Computed values

compound, symmetry, theory, remark, result
PtPd₃S₄, P4₂/m, r²SCAN + SOC, "The undoped crystal's own electrons and holes change the coefficient by 10 μV/K or more up to 10¹⁹ per cm³ at 300 K, up to 10²⁰ at 600 K and up to 10²⁰ at 900 K, and the second set's often at heavier doping and lower temperature too. Those values, of which some even have their sign reversed, hang on the gap, and on giving electrons and holes the same relaxation time. r2SCAN usually makes a gap too narrow. HSE06 gives these bands a gap of 0.76 eV", "conductivity-to-relaxation-time ratio (undoped, a direction, 300 K) 0.36 ×10¹⁸ per Ω m s; conductivity-to-relaxation-time ratio (undoped, a direction, 600 K) 2.0 ×10¹⁸ per Ω m s; conductivity-to-relaxation-time ratio (undoped, a direction, 900 K) 4.4 ×10¹⁸ per Ω m s; c-axis electrical conductivity per relaxation time σ/τ of the undoped material at room temperature 0.76 ×10¹⁸ per Ω m s; c-axis electrical conductivity per relaxation time σ/τ of the undoped material at 600 K 3.9 ×10¹⁸ per Ω m s; c-axis electrical conductivity per relaxation time σ/τ of the undoped material at 900 K 8.6 ×10¹⁸ per Ω m s"
ZnN₂H₆Se₄, P2₁, HSE06 + SOC, -, undoped conductivity σ divided by scattering time τ at 900 K 0.00018 ×10¹⁸ per Ω m s
SnHgCu₂S₄, Pmn2₁, r²SCAN + SOC, "The undoped crystal's own electrons and holes change the coefficient by 10 μV/K or more up to 10¹⁹ per cm³ at 300 K, up to 10²⁰ at 600 K and up to 10²⁰ at 900 K, and the second set's often at heavier doping and lower temperature too. Those values, of which some even have their sign reversed, hang on the gap, and on giving electrons and holes the same relaxation time. r2SCAN usually makes a gap too narrow. HSE06 gives these bands a gap of 0.74 eV", "conductivity-to-relaxation-time ratio (undoped, a direction, 300 K) 0.42 ×10¹⁸ per Ω m s; conductivity-to-relaxation-time ratio (undoped, a direction, 600 K) 1.3 ×10¹⁸ per Ω m s; conductivity-to-relaxation-time ratio (undoped, a direction, 900 K) 2.7 ×10¹⁸ per Ω m s; intrinsic electrical conductivity in the b direction divided by the relaxation time at room temperature 0.59 ×10¹⁸ per Ω m s; intrinsic electrical conductivity in the b direction divided by the relaxation time at 600 K 1.7 ×10¹⁸ per Ω m s; intrinsic electrical conductivity in the b direction divided by the relaxation time at 900 K 3.2 ×10¹⁸ per Ω m s"
La₄N₂Te₂S, C2/m, r²SCAN + SOC, "The undoped crystal's own electrons and holes change the coefficient by 10 μV/K or more up to 10¹⁹ per cm³ at 900 K, and the second set's often at heavier doping and lower temperature too. Those values hang on the gap, and on giving electrons and holes the same relaxation time. r2SCAN usually makes a gap too narrow. HSE06 gives these bands a gap of 1.10 eV", "largest principal value of the undoped σ/τ tensor at 600 K 0.0042 ×10¹⁸ per Ω m s; largest principal value of the undoped σ/τ tensor at 900 K 0.10 ×10¹⁸ per Ω m s; undoped σ/τ along the second-best conducting axis at 600 K 0.0038 ×10¹⁸ per Ω m s; undoped σ/τ along the second-best conducting axis at 900 K 0.072 ×10¹⁸ per Ω m s; electrical conductivity divided by relaxation time (undoped, third-best conducting axis, 600 K) 0.0023 ×10¹⁸ per Ω m s; electrical conductivity divided by relaxation time (undoped, third-best conducting axis, 900 K) 0.043 ×10¹⁸ per Ω m s"
ordered Sr₁.₂₅Ca₀.₇₅Si, Pm, r²SCAN + SOC, "The undoped crystal's own electrons and holes change the coefficient by 10 μV/K or more up to 10¹⁸ per cm³ at 600 K and up to 10¹⁹ at 900 K, and the second set's often at heavier doping and lower temperature too. Those values, of which some even have their sign reversed, hang on the gap, and on giving electrons and holes the same relaxation time. r2SCAN usually makes a gap too narrow. HSE06 gives these bands a gap of 0.84 eV", "largest principal value of the undoped σ/τ tensor at 600 K 0.025 ×10¹⁸ per Ω m s; largest principal value of the undoped σ/τ tensor at 900 K 0.37 ×10¹⁸ per Ω m s; undoped σ/τ along the second-best conducting axis at 600 K 0.0077 ×10¹⁸ per Ω m s; undoped σ/τ along the second-best conducting axis at 900 K 0.11 ×10¹⁸ per Ω m s; electrical conductivity divided by relaxation time (undoped, third-best conducting axis, 600 K) 0.0054 ×10¹⁸ per Ω m s; electrical conductivity divided by relaxation time (undoped, third-best conducting axis, 900 K) 0.090 ×10¹⁸ per Ω m s"
ZrAs2, Pnma, HSE06 + SOC, -, undoped conductivity σ divided by scattering time τ at room temperature 63 ×10¹⁸ per Ω m s; undoped conductivity σ divided by scattering time τ at 600 K 67 ×10¹⁸ per Ω m s; undoped conductivity σ divided by scattering time τ at 900 K 72 ×10¹⁸ per Ω m s
PtGeS, Pca21, HSE06 + SOC, -, undoped conductivity σ divided by scattering time τ at 900 K 0.0022 ×10¹⁸ per Ω m s
InCu₄Dy, F4̄3m, DFT-HSE06, -, undoped conductivity σ divided by scattering time τ at room temperature 20 ×10¹⁸ per Ω m s; undoped conductivity σ divided by scattering time τ at 600 K 27 ×10¹⁸ per Ω m s; undoped conductivity σ divided by scattering time τ at 900 K 36 ×10¹⁸ per Ω m s
ordered Sr₀.₅Ca₀.₅SnTe₂, P2/m, HSE06 + SOC, -, "largest principal value of the undoped σ/τ tensor at 900 K 0.00099 ×10¹⁸ per Ω m s; undoped σ/τ along the second-best conducting axis at 900 K 0.00095 ×10¹⁸ per Ω m s; electrical conductivity divided by relaxation time (undoped, third-best conducting axis, 900 K) 0.00038 ×10¹⁸ per Ω m s"
6R-CaSi2, R-3m, r²SCAN + SOC, "The undoped crystal's own electrons and holes change the coefficient by 10 μV/K or more up to 10²¹ per cm³ at 300 K, up to 10²¹ at 600 K and up to 10²¹ at 900 K, and the second set's often at heavier doping and lower temperature too. Those values, of which some even have their sign reversed, hang on the overlap, and on giving electrons and holes the same relaxation time. r2SCAN can close a real gap. HSE06 gives these bands no gap", undoped conductivity σ divided by scattering time τ at room temperature 140 ×10¹⁸ per Ω m s; undoped conductivity σ divided by scattering time τ at 600 K 140 ×10¹⁸ per Ω m s; undoped conductivity σ divided by scattering time τ at 900 K 140 ×10¹⁸ per Ω m s
LaBi3S6, P21/m, r²SCAN + SOC, "The undoped crystal's own electrons and holes change the coefficient by 10 μV/K or more up to 10¹⁸ per cm³ at 900 K, and the second set's often at heavier doping and lower temperature too. Those values hang on the gap, and on giving electrons and holes the same relaxation time. r2SCAN usually makes a gap too narrow. HSE06 gives these bands a gap of 1.32 eV", "largest principal value of the undoped σ/τ tensor at 600 K 0.00041 ×10¹⁸ per Ω m s; largest principal value of the undoped σ/τ tensor at 900 K 0.020 ×10¹⁸ per Ω m s; undoped σ/τ along the second-best conducting axis at 600 K 0.00040 ×10¹⁸ per Ω m s; undoped σ/τ along the second-best conducting axis at 900 K 0.015 ×10¹⁸ per Ω m s; electrical conductivity divided by relaxation time (undoped, third-best conducting axis, 600 K) 0.00031 ×10¹⁸ per Ω m s; electrical conductivity divided by relaxation time (undoped, third-best conducting axis, 900 K) 0.012 ×10¹⁸ per Ω m s"
Bi₂Ca₂Sr₂Se, I4/mmm, HSE06 + SOC, -, undoped conductivity σ divided by scattering time τ at room temperature 5e-05 ×10¹⁸ per Ω m s; undoped conductivity σ divided by scattering time τ at 900 K 0.14 ×10¹⁸ per Ω m s
alpha-germanium(II) selenide, -, r²SCAN + SOC, "The undoped crystal's own electrons and holes change the coefficient by 10 μV/K or more up to 10¹⁸ per cm³ at 900 K, and the second set's often at heavier doping and lower temperature too. Those values hang on the gap, and on giving electrons and holes the same relaxation time. r2SCAN usually makes a gap too narrow. HSE06 gives these bands a gap of 1.34 eV", undoped conductivity σ divided by scattering time τ at 600 K 0.00045 ×10¹⁸ per Ω m s; undoped conductivity σ divided by scattering time τ at 900 K 0.026 ×10¹⁸ per Ω m s
Zr₃Ba₄S₁₀, I4/mmm, HSE06 + SOC, -, "conductivity-to-relaxation-time ratio (undoped, a direction, 600 K) 0.00021 ×10¹⁸ per Ω m s; conductivity-to-relaxation-time ratio (undoped, a direction, 900 K) 0.016 ×10¹⁸ per Ω m s"
BeZrSi, P6₃/mmc, HSE06 + SOC, -, "conductivity-to-relaxation-time ratio (undoped, a direction, 300 K) 100 ×10¹⁸ per Ω m s; conductivity-to-relaxation-time ratio (undoped, a direction, 600 K) 120 ×10¹⁸ per Ω m s; conductivity-to-relaxation-time ratio (undoped, a direction, 900 K) 150 ×10¹⁸ per Ω m s; c-axis electrical conductivity per relaxation time σ/τ of the undoped material at room temperature 120 ×10¹⁸ per Ω m s; c-axis electrical conductivity per relaxation time σ/τ of the undoped material at 600 K 140 ×10¹⁸ per Ω m s; c-axis electrical conductivity per relaxation time σ/τ of the undoped material at 900 K 160 ×10¹⁸ per Ω m s"
AsTeSe₃, P2₁/m, HSE06 + SOC, -, "electrical conductivity divided by relaxation time (undoped, third-best conducting axis, 300 K) 8.6 ×10¹⁸ per Ω m s; electrical conductivity divided by relaxation time (undoped, third-best conducting axis, 600 K) 8.7 ×10¹⁸ per Ω m s; electrical conductivity divided by relaxation time (undoped, third-best conducting axis, 900 K) 8.9 ×10¹⁸ per Ω m s"